Calculated properties

BaF4 (R-3m)
functional: r²SCAN
avg. Bader vol. (Ba): 22.3 Å3
avg. Bader vol. (F): 12.0 Å3

ScPdZn2 (Cmcm)
functional: r²SCAN
number of electrons in occupied 3d states per Sc atom: 2.0
scandium 3d band centre (filled states only, Fermi level at zero): -2.00 eV
number of electrons in occupied 4d states per Pd atom: 9.5
palladium 4d band centre (filled states only, Fermi level at zero): -3.61 eV
number of electrons in occupied 3d states per Zn atom: 10
zinc 3d band centre (filled states only, Fermi level at zero): -7.37 eV

SrPbV2O8 (P-3), in the SrGeV2O8 lattice
functional: r²SCAN
calculated E_gap: 3.14 eV

Sc2Se3 (Fddd)
functional: r²SCAN
energy above the hull (EAH): 0.0 meV/atom
cohesive energy E_c: 5.10 eV atom⁻¹
ρ_calc: 4.48 g/cm3
measured: cohesive energy 4.91 eV per atom (heats of formation), density 4.55 g/cm³ (Sc2S3 type, orthorhombic, 298 K)

FeOF3 (P-1)
functional: r²SCAN+U+rVV10
K/μ: 1.56
longitudinal acoustic velocity: 4.32 km/s
v_t: 2.53 km/s
average elastic wave velocity v_m: 2.81 km/s
Debye temperature θ_D: 339 K
minimum lattice thermal conductivity: 0.86 W/mK

AlZr–a-ZrO2 interface
functional: r²SCAN
remark: a learned potential made the glass
work function Φ of the detached electrode: 3.65 eV
work of separation W_sep without relaxation: 3.17 J m-2

FeTa2F12 (P-1)
functional: r²SCAN+U+rVV10
volume: 13.3 A^3/atom

tetragonal SiS2
functional: HSE06+BSE
BSE refractive index at 589 nm: 2.459

BaPdLi2 (R-3m)
functional: GGA-PBEsol
ab-plane ρ × λ: 28.45 10⁻¹⁶ Ω m²
ρλ along the c-axis: 19.69 10⁻¹⁶ Ω m²

HfZrPt2Cu2In2 (P-4m2)
functional: r²SCAN
shortest Cu–In bond length: 2.79 Å
shortest Hf–Cu bond length: 2.79 Å
shortest Hf–Pt bond length: 2.80 Å
shortest Pt–In bond length: 2.80 Å
shortest Zr–Pt bond length: 2.83 Å

tungstenite (WS2) (P63/mmc), pair made of tantalum on the tungsten site and nitrogen on the sulfur site
functional: r²SCAN
lowest energy found at a separation of 3.96 Å relative to the nearest-neighbor pair (charge state -2): -0.15 eV
lowest energy found at a separation of 4.6 Å relative to the nearest-neighbor pair (charge state -2): -0.45 eV
lowest energy found at a separation of 5.06 Å relative to the nearest-neighbor pair (charge state -2): -0.14 eV

GdSeAt (Pmmn)
functional: HSE
calculated monolayer energy gap: 3.09 eV

BaAgIn3 (Cmcm)
functional: r²SCAN
imaginary part of the interband dielectric function at 0.5 eV: 52
imaginary part of the interband dielectric function at 0.75 eV: 40
imaginary part of the interband dielectric function at 1 eV: 27
imaginary part of the interband dielectric function at 1.25 eV: 22
imaginary part of the interband dielectric function at 1.5 eV: 21
imaginary part of the interband dielectric function at 2 eV: 14

AuGaSe2 (I-42d)
functional: HSE06 with spin-orbit coupling
HSE06+SOC band gap: 0.00 eV

Ag3Al11O18 (C2/m)
functional: r²SCAN
ΔH_f: -2.83 eV atom⁻¹

InAs0.0625P0.9375/InAs0.1875P0.8125 heterojunction, (001) orientation, at the in-plane lattice constant of InP
functional: HSE06 + spin-orbit coupling
CBM of InAs0.1875P0.8125 relative to InAs0.0625P0.9375: -0.059 eV
VBM of InAs0.0625P0.9375 relative to InAs0.1875P0.8125: -0.084 eV
calculated bandgap of InAs0.0625P0.9375: 1.309 eV
calculated bandgap of InAs0.1875P0.8125: 1.166 eV

Rh4Zn2SnSi (P4/mmm)
functional: r²SCAN
density of states at the Fermi level: 0.27 per eV per atom

Ga2Te3 (I41md), holes
functional: HSE06 + spin-orbit coupling
highest power factor normalised by the relaxation time at 300 K: 4.0 ×10¹⁰ W/(m K² s)
highest power factor normalised by the relaxation time at 600 K: 14 ×10¹⁰ W/(m K² s)
highest power factor normalised by the relaxation time at 900 K: 25 ×10¹⁰ W/(m K² s)

ScAgZnAl (F-43m)
functional: GGA-PBEsol
volume: 16.6 A^3/atom

HfSiO4 (I41/amd), vacancy of O next to a vacancy of Si
functional: PBE0
remark: the host may rearrange around v_O–v_Si(-4); v_O–v_Si(-4) may not be converged; v_O–v_Si can rearrange into a lower defect; v_Si(-4) may not be converged; v_Si can rearrange into a lower defect
binding energy E_b (Va_O× + Va_Si′′′′ -> (Va_O-Va_Si)′′′′, positive = bound): -0.44 eV

Li2Cu2ThSe4 (C2/m)
functional: r²SCAN
energy above the hull (EAH): 50 meV/atom
cohesive energy E_c: 4.17 eV atom⁻¹
ρ_calc: 5.80 g/cm3
formation energy with SOC: -1.167 eV atom⁻¹

Rh3Al5 (P4mm), in the Ag3Al5 lattice
functional: HISS
calculated E_gap: 0.00 eV

C10H9NO2 (P21)
functional: r²SCAN+D3(BJ)
remark: doubtful: two programs disagree under rVV10
cell length b: 4.331 Å

Cu5In (C2/m)
functional: r²SCAN
reflectance dip wavelength: 490 nm
reflectivity at the bottom of the spectral dip: 45 %